1. monoclinic AgSnSb2Te4 (P2/m): r2SCAN+rVV10 conventional cell volume 235.0 Å³, number of atoms in the cell 8
2. Ca2RhPt4Ge3 (P-4m2): r2SCAN meta-GGA conventional cell volume (10 atoms) 182.7 Å³
3. hexagonal MoSeTe (P63mc): PET-OMat-S+D3(BJ) (machine-learned potential) conventional cell volume 130.7 Å³, number of atoms in the cell 6
4. orthorhombic GaAl3PAs3 (Amm2): DFT (PBE) conventional cell volume 366.0 Å³, number of formula units Z 2
5. rock-salt MgSe (Fm-3m): r2SCAN-L conventional cell volume 161.2 Å³, number of atoms in the cell 8, volume per atom 20.15 Å³
6. tetragonal HfTiIr4Zn2 (P4/mmm): r2SCAN meta-GGA conventional cell volume 117.8 Å³, number of formula units Z 1
7. monoclinic KSnBrF2 (P21/m): r2SCAN+rVV10 conventional cell volume (Z = 2) 235.7 Å³
8. triclinic BaCdAs2O7 (P-1): MACE-MPA-0 (machine-learned potential) conventional cell volume 340.6 Å³, number of atoms in the cell 22, volume per atom 15.48 Å³
9. monoclinic In4P2AsSb (Cm): DFT (PBEsol) conventional cell volume 452.4 Å³, number of formula units Z 2
10. tetragonal AlTaO4 (P-4m2): SevenNet-0 (machine-learned potential) conventional cell volume (Z = 1) 59.81 Å³
11. westerveldite (FeAs): DFT (PBEsol) (remark: not the ground state) conventional cell volume (Z = 4) 102.5 Å³
12. triclinic In2SiO5 (P-1): r2SCAN meta-GGA conventional cell volume 392.6 Å³, number of atoms in the cell 32, volume per atom 12.27 Å³